We ran PBEsol+DMFT on delta′-Ti2N in I41/amd and found that its electronic heat capacity coefficient γ is 3.660 mJ/(mol K²).
When BaSrMnS<sub>3</sub> in Pnma is calculated with r2SCAN+rVV10, the vibrational entropy (50 K) is 22.8 J/(mol K), the vibrational entropy (100 K) is 70.2 J/(mol K), the vibrational entropy (200 K) is 150.0 J/(mol K), the vibrational entropy (298 K) is 204.0 J/(mol K), the vibrational entropy (600 K) is 305.4 J/(mol K) and the vibrational entropy (1000 K) is 381.0 J/(mol K).
We ran r2SCAN on NiFeSe<sub>4</sub> in P2<sub>1</sub>/c and found that its isochoric heat capacity (50 K) is 28.8 J/(mol K), its isochoric heat capacity (100 K) is 85.2 J/(mol K), its isochoric heat capacity (200 K) is 127.8 J/(mol K), its isochoric heat capacity (298 K) is 139.2 J/(mol K), its isochoric heat capacity (600 K) is 147.0 J/(mol K) and its isochoric heat capacity (1000 K) is 148.8 J/(mol K).
We ran r2SCAN on Ba<sub>2</sub>CuF<sub>6</sub> in Cmce and found that its vibrational entropy (50 K) is 30.6 J/(mol K), its vibrational entropy (100 K) is 91.8 J/(mol K), its vibrational entropy (200 K) is 198.9 J/(mol K), its vibrational entropy (298 K) is 275.4 J/(mol K), its vibrational entropy (600 K) is 423.0 J/(mol K) and its vibrational entropy (1000 K) is 536.4 J/(mol K).
When Sc<sub>4</sub>RuBi in C2/c is calculated with r2SCAN, the energy above hull is 58 meV/atom, the cohesive energy is 4.64 eV/atom, the states at Fermi level is 0.75 per eV per atom, the unenhanced Sommerfeld coefficient is 10.62 mJ/(mol K²), the density is 5.73 g/cm³ and the formation energy with spin-orbit coupling is -0.510 eV/atom.
When Zr2CuB2 in Cmmm is calculated with r2SCAN, the energy above hull is 54 meV/atom, the cohesive energy is 6.18 eV/atom, the states at Fermi level is 0.44 per eV per atom, the unenhanced Sommerfeld coefficient is 5.15 mJ/(mol K²) and the density is 6.73 g/cm³.
We ran r2SCAN on HfPbO4 in Pmmm and found that its lowest optical phonon at the zone centre (negative if imaginary) is 46.77 cm⁻¹, its mean linear thermal expansion coefficient at 300 K is 3.061 10⁻⁶/K, its mean Grüneisen parameter at 300 K is 0.683, its heat capacity at constant pressure at 300 K is 118.44 J/(mol K) and its entropy at 298.15 K is 134.40 J/(mol K).
When Ni<sub>3</sub>Sn<sub>2</sub>Sb in P4/mmm is calculated with PBEsol+DMFT, the electronic heat capacity coefficient γ is 6.024 mJ/(mol K²).
When NiVTe<sub>2</sub> in Cmce is calculated with r2SCAN+rVV10, the energy above hull is 13 meV/atom, the cohesive energy is 4.12 eV/atom, the states at Fermi level is 0.27 per eV per atom, the unenhanced Sommerfeld coefficient is 2.56 mJ/(mol K²), the density is 6.91 g/cm³ and the formation energy with spin-orbit coupling is -0.401 eV/atom.
When Nb2Ta in C2/m (+0.5% uniaxial strain along [100]) is calculated with PBEsol+DMFT, the electronic heat capacity coefficient γ is 10.020 mJ/(mol K²).
We ran r2SCAN on CaHfNi<sub>2</sub> in P4/mmm and found that its energy above hull is 114 meV/atom, its cohesive energy is 4.70 eV/atom, its states at Fermi level is 0.59 per eV per atom, its unenhanced Sommerfeld coefficient is 5.60 mJ/(mol K²), its density is 7.79 g/cm³ and its formation energy with spin-orbit coupling is -0.267 eV/atom.
When ZrP in Fm-3m is calculated with PET-OMAD-S (machine-learned potential), the mean linear thermal expansion coefficient at 300 K is 9.924 10⁻⁶/K, the mean Grüneisen parameter at 300 K is 1.997, the heat capacity at constant pressure at 300 K is 45.38 J/(mol K) and the entropy at 298.15 K is 57.52 J/(mol K).
We ran r2SCAN on La<sub>2</sub>Ru<sub>2</sub>Sn<sub>2</sub>C in C2/m and found that its energy above hull is 0.0 meV/atom, its cohesive energy is 5.55 eV/atom, its states at Fermi level is 0.54 per eV per atom, its unenhanced Sommerfeld coefficient is 8.82 mJ/(mol K²), its density is 7.80 g/cm³ and its formation energy with spin-orbit coupling is -0.607 eV/atom.
When HfTiNi<sub>2</sub>Ge<sub>4</sub> in P4mm is calculated with r2SCAN, the energy above hull is 109 meV/atom, the cohesive energy is 4.96 eV/atom, the states at Fermi level is 0.58 per eV per atom, the unenhanced Sommerfeld coefficient is 10.96 mJ/(mol K²), the density is 8.69 g/cm³ and the formation energy with spin-orbit coupling is -0.472 eV/atom.
We ran r2SCAN on HfTi2Se4 in C2/m and found that its energy above hull is 40 meV/atom, its cohesive energy is 5.05 eV/atom, its states at Fermi level is 0.35 per eV per atom, its unenhanced Sommerfeld coefficient is 5.81 mJ/(mol K²), its density is 6.64 g/cm³ and its formation energy with spin-orbit coupling is -1.356 eV/atom.
When CoNiSn<sub>4</sub> in R-3m is calculated with PBEsol+DMFT, the electronic heat capacity coefficient γ is 7.218 mJ/(mol K²).
When MgPt<sub>6</sub>B<sub>3</sub> in Cm is calculated with r2SCAN, the energy above hull is 32 meV/atom, the cohesive energy is 5.85 eV/atom, the states at Fermi level is 0.24 per eV per atom, the unenhanced Sommerfeld coefficient is 5.7 mJ/(mol K²), the density is 14.9 g/cm³ and the formation energy with spin-orbit coupling is -0.379 eV/atom.
When Sc<sub>3</sub>CoIr<sub>2</sub> in P-3m1 is calculated with r2SCAN, the energy above hull is 0.0 meV/atom, the cohesive energy is 6.06 eV/atom, the states at Fermi level is 0.27 per eV per atom, the unenhanced Sommerfeld coefficient is 3.78 mJ/(mol K²), the density is 9.81 g/cm³ and the formation energy with spin-orbit coupling is -0.875 eV/atom.
When MgNiAl2 in Cmcm is calculated with PBEsol, the lowest optical phonon at the zone centre (negative if imaginary) is 137.4 cm⁻¹, the mean linear thermal expansion coefficient at 300 K is 12.83 10⁻⁶/K, the mean Grüneisen parameter at 300 K is 1.472, the heat capacity at constant pressure at 300 K is 92.36 J/(mol K) and the entropy at 298.15 K is 102.28 J/(mol K).
We ran PBEsol+DMFT on Sc<sub>4</sub>Zr<sub>3</sub>TiCo<sub>8</sub> in Pm-3m and found that its electronic heat capacity coefficient γ is 57.54 mJ/(mol K²).
We ran PET-MAD, harmonic, on a structure that the potential relaxed and DFT didn't on CuSc<sub>3</sub>O<sub>6</sub> in Imma and found that its ratio of the lowest phonon gap's upper edge to its lower (1 if there is no gap) by a learned potential is 1.03, its zero-point energy by a learned potential is 68.9 meV per atom and its vibrational entropy at 298 K by a learned potential is 172 J/(mol K).
When Au<sub>8</sub>ZnGa<sub>2</sub> in P-1 is calculated with r2SCAN, the energy above hull is 12 meV/atom, the cohesive energy is 3.27 eV/atom, the states at Fermi level is 0.22 per eV per atom, the unenhanced Sommerfeld coefficient is 5.6 mJ/(mol K²), the density is 15.46 g/cm³ and the formation energy with spin-orbit coupling is -0.132 eV/atom.
We ran PBEsol+DMFT on the (100) surface of SrRhNiGa<sub>2</sub> in I-4m2 (thickness t = 4.1 Å) and found that its electronic heat capacity coefficient γ is 10.190 mJ/(mol K²).
We ran r2SCAN+U+rVV10 on AgMoBr6 in R-3 and found that its energy above hull is 89 meV/atom, its states at Fermi level is 0.62 per eV per atom, its unenhanced Sommerfeld coefficient is 11.68 mJ/(mol K²) and its density is 5.31 g/cm³.